diamond-cubic carbon, interstitial Sb (Sb_{i}) diffusion, +1 charge state, unpaired electrons: 2 by RPA+ on r2SCAN's orbitals (remark: The final single points moved r2SCAN's barrier by +0.16 eV, so it depends on the k-points, or on which electronic state a run finds; If the spin changes on the way, to 0 unpaired electrons, the barrier in r2SCAN could be as low as 5.20 eV; If the spin changes on the way, to 0 unpaired electrons, the barrier in HSE06 could be as low as 5.27 eV; r2SCAN's own value at that k-point differs by 0.73 eV from that with the cell's usual sampling, so the defect's levels disperse or its state differs; The program warned of lost_moment) → migration energy Em for 3D transport 6.62 eV
orthorhombic yttrium fluoride, interstitial Sn (Sn_{i}) diffusion, neutral by r2SCAN meta-GGA → E_mig along [0 1 0] 0.76 eV, three-dimensional diffusion barrier (upper limit) 1.45 eV
rutile tin dioxide, interstitial Mo (Mo_{i}) diffusion, +3 charge state, unpaired electrons: 3 by HSE06 hybrid DFT (remark: At the lowest form or the saddle a carrier is only weakly bound, and spreads over much of the supercell; If the spin changes on the way, to 1 unpaired electrons, the barrier in r2SCAN could be as low as 1.38 eV; If the spin changes on the way, to 1 unpaired electrons, the barrier in HSE06 could be as low as 1.51 eV) → E_mig along [1 0 0] 1.80 eV
polar orthorhombic hafnium oxide, diffusion of the F_{O}-V_{O} complex, +3 charge state by r2SCAN meta-GGA (remark: The guest and the vacancy have formal charges of one sign, so they may repel, and be kept together only by the definition) → E_mig along [0 0 1] 0.61 eV, highest solute-jump saddle-point energy Esp 0.61 eV, upper bound to the energy barrier for 2D migration in the (0 1 0) plane 0.88 eV, three-dimensional diffusion barrier (upper limit) 1.12 eV
ordered zinc-blende InGaAs2, interstitial Pt (Pt_{i}) diffusion, neutral by RPA+ on HSE06's orbitals (remark: The program warned of gap_may_close) → migration energy Em for 3D transport 0.66 eV
monteponite (cadmium oxide), vacancy-mediated O self-diffusion, ion charge: -2, path: the easiest by r2SCAN on a learned potential's paths → activation energy for migration 1.30 eV
BaSnSi3O9 (P-6c2), interstitial Ba (Ba_{i}) diffusion, ion charge: 2, path: the easiest by HSE06 on a learned potential's paths → activation energy for migration 2.81 eV
wurtzite beryllium oxide, interstitial N (N_{i}) diffusion, -1 charge state by RPA+ on HSE06's orbitals (remark: this method missed its lab check) → migration energy Em for 3D transport 1.73 eV